r2SCAN+U gives CoMnCr$_2$O$_6$ (space group R3) a convex hull distance ΔE$_{hull}$ of 27 meV/atom and a density of 5.36 g cm⁻³.